{"compound": "wurtzite-stannite Cu2HgGeS4", "system": "chromium at the copper position (Cr_Cu), optimal growth conditions for forming the defect", "method": "r2SCAN with HSE06 band edges", "formation energy with Fermi level in mid gap [eV]": 1.50}
{"compound": "orthorhombic Ca2Al2O5", "space_group": "Fmmm", "system": "nitrogen at the oxygen position (N_O), Wyckoff position 16n (0.22, 0, 0.11), chemical-potential limit that minimizes the defect formation energy", "method": "r2SCAN with HSE06 band edges", "formation energy with Fermi level in mid gap [eV]": 1.65}